| formula | space group | case | functional | remark | result | experiment |
|---|---|---|---|---|---|---|
| BaMnAsO<sub>6</sub> | No. 149 | at T = 600 K | r2SCAN+U | metallic, and in good metals electrons carry most of the heat; the lattice part leaves out scattering by electrons, so may be too high | lattice thermal conductivity along the a axis 2.6 W/(m K); b-direction phonon thermal conductivity k<sub>ph</sub> 2.6 W/(m K); lattice part of the thermal conductivity along c 1.6 W/(m K) | - |
| Sc<sub>4</sub>Ir<sub>7</sub>Sn<sub>6</sub> | No. 229 | - | r²SCAN | metallic, and in good metals electrons carry most of the heat | Pugh's ratio B/G 1.85; longitudinal wave speed c<sub>L</sub> 4.90 km s⁻¹; transverse wave speed c<sub>T</sub> 2.74 km s⁻¹; v<sub>m</sub> 3.05 km s⁻¹; Debye temperature T<sub>D</sub> 345 K; lower limit of lattice thermal conductivity 0.83 W/(m K) | - |
| V<sub>5</sub>W<sub>5</sub>Mo<sub>2</sub> | No. 12 | - | r²SCAN | - | unscreened intraband plasma energy 6.06 eV; minimum Drude plasma frequency over polarization directions 5.81 eV; lowest plasmon frequency 10.99 eV; plasmonic FOM (−Re ε/Im ε) at 633 nm 0.04; solar energy absorption of an opaque layer 35 %; daylight transmittance of a 10 nm film 17 % | - |
| Ra<sub>3</sub>MgTaNbO<sub>9</sub> | No. 156 | - | HSE06 | - | theoretical minimum direct band gap 4.64 eV; theoretical E<sub>g</sub> (with SOC) 4.44 eV; theoretical smallest direct gap including spin–orbit coupling (SOC) 4.44 eV | - |
| Sc<sub>2</sub>V<sub>3</sub>O<sub>8</sub> | No. 2 | - | r2SCAN+U | - | Pugh's ratio B/G 2.46; longitudinal wave speed c<sub>L</sub> 8.18 km s⁻¹; transverse wave speed c<sub>T</sub> 4.20 km s⁻¹; v<sub>m</sub> 4.70 km s⁻¹; Debye temperature T<sub>D</sub> 631 K; lower limit of lattice thermal conductivity 1.9 W/(m K) | - |
| zincblende BeSe | - | Rh on the Be site, 1 of 27 replaced | HISS | doubtful | theoretical widest DOS gap near the Fermi level E<sub>F</sub> 2.063 eV | undoped BeSe (adamantine, F-43m): band gap = 4.3 eV (300 K) |
| InGaTe<sub>2</sub> | No. 23 | - | PET-MAD-S 1.6 (machine-learned potential) | - | cell volume per atom 31.0 Å³ per atom | - |
| MgZnTh<sub>2</sub>N<sub>4</sub> | No. 25 | - | r²SCAN | - | E<sub>f</sub> -1.23 eV/atom | - |
| MoPd<sub>3</sub>Cu<sub>2</sub> | No. 123 | - | r²SCAN | - | reflectance at a wavelength of 450 nm 62 %; reflectance at a wavelength of 550 nm 62 %; reflectance at a wavelength of 633 nm 62 %; reflectance at a wavelength of 650 nm 62 % | - |
| RbKCl<sub>2</sub>F<sub>2</sub> | No. 107 | - | r²SCAN | - | electron occupation of the 2p subshell per fluorine atom 5.8; normalized first moment of the occupied F 2p projected density of states about the VBM -1.08 eV | - |
| GeP<sub>2</sub> | No. 55 | - | r2SCAN+rVV10 | - | a-axis hole effective mass 0.45 mₑ; m<sub>h</sub>* (∥ b) 0.75 mₑ; hole effective mass along c 0.80 mₑ | - |
| NaUSb<sub>2</sub>S<sub>6</sub> | No. 146 | - | r2SCAN+rVV10 | - | E above hull 83 meV/atom; atomisation energy per atom 3.99 eV/atom; density ρ 4.43 g/cc; heat of formation with spin-orbit effects included -0.879 eV/atom | - |
| CdB2PbO6 | R-3 | -1.2% biaxial strain in the (10-10) plane | GGA-PBEsol | without LO-TO splitting | top zone-centre optical mode 1221 cm⁻¹ | - |
| (H3O)Ag(HSO4)2 | P21/c | - | r2SCAN+rVV10 | - | nearest-neighbour H–O distance 1.00 angstrom; nearest-neighbour S–O distance 1.44 angstrom; nearest-neighbour Ag–O distance 2.44 angstrom | - |
| Hf4B2GeZn | P-6m2 | - | HSE06 | - | theoretical band gap E<sub>g</sub> 0.00 eV | - |
| monoclinic CaGe<sub>2</sub>O<sub>5</sub> | - | - | r²SCAN | - | average frequency weighted by the Ca partial VDOS 217 cm⁻¹; average frequency weighted by the Ge partial VDOS 293 cm⁻¹; average frequency weighted by the O partial VDOS 482 cm⁻¹ | - |
| Be<sub>4</sub>CdSSe<sub>4</sub> | No. 44 | - | GGA-PBEsol | doubtful | average electron effective mass 0.37 mₑ | - |
| a-Ta<sub>0.7</sub>Ga<sub>0.3</sub>O<sub>2.2</sub> in contact with GaN | - | - | r2SCAN with hybrid band edges | a learned potential made the glass | valence band step from Ta<sub>0.7</sub>Ga<sub>0.3</sub>O<sub>2.2</sub> to GaN 1.371 eV | - |
| Sc<sub>6</sub>NiRu<sub>5</sub> | No. 71 | - | r²SCAN | - | reflection dip wavelength λ<sub>dip</sub> 450 nm; reflectance R(λ<sub>dip</sub>) 38 % | - |
| CaV<sub>4</sub>O<sub>8</sub> | No. 8 | - | GW (G₀W₀@r2SCAN) | - | quasiparticle residue at the top of the valence band 0.59; QP renormalization factor Z<sub>CBM</sub> 0.59 | - |
| In<sub>7</sub>GeIrO<sub>8</sub> | No. 216 | - | r²SCAN | - | germanium electric field gradient (V<sub>zz</sub>) 0.00 ×10²¹ V/m²; iridium electric field gradient (V<sub>zz</sub>) 0.00 ×10²¹ V/m² | - |
| Ag<sub>4</sub>CoF<sub>7</sub> | No. 2 | - | r2SCAN+U | - | elastic constant C<sub>24</sub> 3.6 GPa; elastic constant C<sub>25</sub> 2.1 GPa; elastic constant C<sub>26</sub> 2.4 GPa; elastic constant C<sub>34</sub> -6.9 GPa; elastic constant C<sub>35</sub> 8.5 GPa; elastic constant C<sub>36</sub> 0.4 GPa | - |
| Ag2HgGeTe2Se2 | C2 | - | HSE06 | - | theoretical band gap E<sub>g</sub> 0.41 eV | - |
| SrBiAsO6 | P312 | +2.4% biaxial strain in the (0001) plane | HSE06 | - | min. optical phonon freq. at Γ (imag. as negative) 116.5 cm⁻¹ | - |
| AgCrSnS<sub>4</sub> | No. 74 | - | r²SCAN | - | maximum integrated spin magnetization within an atomic sphere 2.76 Bohr magnetons; energy by which the best altermagnetic configuration is favored over the best non-altermagnetic one -29 meV per magnetic atom | - |
| CoNi<sub>5</sub> | No. 10 | (100)-plane biaxial strain: +1.5% | SOGGA11 | - | magnetization M 0.82 μ_B/atom | - |
| Sc2Pt2Ga3Al | Cm | - | r²SCAN | - | electron occupation of the 3d subshell per scandium atom 1.8; normalized first moment of the occupied Sc 3d projected density of states about E<sub>F</sub> -2.12 eV; electron occupation of the 5d subshell per platinum atom 8.9; normalized first moment of the occupied Pt 5d projected density of states about E<sub>F</sub> -4.02 eV; electron occupation of the 4s subshell per gallium atom 1.1; normalized first moment of the occupied Ga 4s projected density of states about E<sub>F</sub> -7.02 eV | - |
| Ca<sub>2</sub>Ag | No. 189 | - | r²SCAN | - | CIELAB lightness L* 89; a* value -3; color parameter b* 8; CIELAB chroma C* 8 | - |
| Sc<sub>3</sub>CoSi<sub>3</sub> | No. 12 | - | r²SCAN | - | elastic constant C<sub>44</sub> 94.1 GPa; elastic constant C<sub>55</sub> 71.3 GPa; elastic constant C<sub>66</sub> 88.6 GPa; elastic constant C<sub>15</sub> -0.6 GPa; elastic constant C<sub>25</sub> -0.2 GPa; elastic constant C<sub>35</sub> 4.0 GPa | - |
| IrPTe | Pca21 | - | r²SCAN | - | E above hull 5 meV/atom; atomisation energy per atom 4.84 eV/atom; density ρ 10.4 g/cc; heat of formation with spin-orbit effects included -0.566 eV/atom | - |
| Ba<sub>2</sub>SrTe<sub>3</sub> | No. 164 | electrons as charge carriers | r2SCAN+SOC | - | maximum PF/τ at 300 K 10 ×10¹⁰ W/(m K² s); maximum PF/τ at 600 K 28 ×10¹⁰ W/(m K² s); maximum PF/τ at 900 K 48 ×10¹⁰ W/(m K² s) | - |
| Sr<sub>2</sub>Rh<sub>2</sub>GeSi | No. 99 | - | r²SCAN | - | cell volume per atom 25.2 Å³ per atom | - |